DFT (PBEsol) predicts that NaK2TlBr4 (space group Cmmm) (remark: doubtful) has a CBM effective mass of 0.48 m₀. r²SCAN + spin-orbit coupling predicts that CdZn4Se4S (space group Imm2) has a thermopower of the undoped material at 900 K assuming DOS-proportional scattering of -923 uV/K. DFT (r2SCAN) gives a neutral V_Os center in PbOsO3 (space group I41/amd) (40-atom supercell) a density of electronic states g(E) within roughly 0.4 eV on either side of the Fermi level of 0.573 states/eV per atom. r²SCAN + spin-orbit coupling gives holes in Cu2InAlSe4 (space group I-42m) (remark: The undoped crystal's own electrons and holes change the coefficient by 10 μV/K or more up to 10¹⁹ per cm³ at 600 K and up to 10¹⁹ at 900 K, and the second set's often at heavier doping and lower temperature too. Those values, of which some even have their sign reversed, hang on the gap, and on giving electrons and holes the same relaxation time. r2SCAN usually makes a gap too narrow. HSE06 gives these bands a gap of 1.14 eV) a peak relaxation-time-normalized power factor at 300 K with S at least 100 μV K⁻¹ in absolute value of 13 ×10¹⁰ W/(m K² s). DFT (r2SCAN) gives MgCoRhAl (space group F-43m) a real part ε_1 of the complex permittivity for 633 nm light of -8.4 and an ε″(633 nm) of 25. DFT (r2SCAN) predicts that LiGa(SO4)2 (space group C2/m) has a hole effective mass along the b axis of 1.4 m₀, a hole mass 19° off [101] of 2.1 m₀ and a hole mass 10° off [10−1] of 4.6 m₀. r²SCAN+rVV10 predicts that a-Se93Ge7 (remark: a learned potential made the glass) has a density ρ of 4.18 g/cm3. r²SCAN+rVV10 with HSE06 band edges gives a Fe_Mg center in Mg3Se2S (space group Cc) (4a position (0.0, 0.24, 0.51), optimal growth conditions for forming this defect) a formation energy at the VBM for charge state +1 of -1.06 eV, a formation energy at the VBM for charge state 0 of 0.44 eV and a formation energy at the VBM for charge state -1 of 4.06 eV. DFT (r2SCAN) predicts that Y2Re3Al (space group P63/mmc) has an orbital-resolved DOS at E_F for Y 4d (eV⁻¹ per Y atom) of 0.59, an orbital-resolved DOS at E_F for Re 5d (eV⁻¹ per Re atom) of 0.48 and an orbital-resolved DOS at E_F for Al 3p (eV⁻¹ per Al atom) of 0.30. DFT (LDA) predicts that BaAuSi (space group P-6m2) has a density of electronic states g(E) within roughly 0.2 eV on either side of the Fermi level of 0.755 states/eV per atom and a mean magnitude of the group velocity on the Fermi surface of 4.060 10⁵ m/s. DFT (r2SCAN) gives Y3NbCo8 (space group R3m) a ΔH_f of -0.02 eV per atom. r²SCAN + spin-orbit coupling predicts that conduction electrons in monoclinic Y2O3 has a Seebeck coefficient (1e+18 cm⁻³ doping, 600 K) of -628 uV/K, a Seebeck coefficient (1e+19 cm⁻³ doping, 600 K) of -430 uV/K, a Seebeck coefficient (1e+20 cm⁻³ doping, 600 K) of -241 uV/K and a Seebeck coefficient (1e+21 cm⁻³ doping, 600 K) of -97 uV/K. DFT (r2SCAN) predicts that Co2AuAl3 (space group P4/mmm) has a bare conduction-electron plasma energy E_p of 6.14 eV, a smallest principal value of unscreened ħω_p of 5.45 eV, a first (lowest) plasmon energy of 19.00 eV, a percentage of solar radiation absorbed by an opaque slab of 43 %, a T_vis of a 10 nm film of 33 % and a bandwidth of hyperbolic dispersion of 0.00 eV. r²SCAN + spin-orbit coupling predicts that conduction electrons in monoclinic As2Se3 has a Seebeck coefficient (1e+18 cm⁻³ doping, 900 K) of -723 uV/K, a Seebeck coefficient (1e+19 cm⁻³ doping, 900 K) of -527 uV/K, a Seebeck coefficient (1e+20 cm⁻³ doping, 900 K) of -329 uV/K and a Seebeck coefficient (1e+21 cm⁻³ doping, 900 K) of -134 uV/K. r²SCAN+rVV10 gives BaPtAl (space group P4/nmm) an average Ba Bader charge of 1.08 e, an average Pt Bader charge of -2.92 e and an average Al Bader charge of 1.84 e. DFT (r2SCAN) predicts that a crystalline VZrN2 gate on a-Al2O3, with 7 interfacial O atoms per nm² (remark: a learned potential made the glass) has a vacuum work function of the separated metal slab of 5.205 eV.